DFT results

r²SCAN gives La5Y (P4/mmm) a magnetization M of 0.00 μ_B/atom.
r²SCAN gives NiRh3Zn4 (P4/mmm) a single-crystal elastic constant C11 of 250 GPa, a single-crystal elastic constant C12 of 159 GPa, a single-crystal elastic constant C13 of 155 GPa, a single-crystal elastic constant C33 of 263 GPa, a single-crystal elastic constant C44 of 111 GPa and a single-crystal elastic constant C66 of 117 GPa.
HSE gives C at the P position (C_P) in ordered In0.875Ga0.125P (F-43m) (16e Wyckoff site, (x, y, z) = (0.88, 0.88, 0.88)) an E(0/-) - E_VBM of 0.05 eV and an E_CBM - E(0/-) of 1.36 eV.
r²SCAN gives Ca3Mg4Au4 (Immm) (remark: metallic, and in good metals electrons carry most of the heat) a Pugh's ratio B/G of 2.69, a vl of 3.59 km/s, a vt of 1.79 km/s, a mean sound velocity vm of 2.01 km/s, a characteristic Debye temperature Θ of 210 K and a minimum lattice thermal conductivity κ_min of 0.49 W/(m K).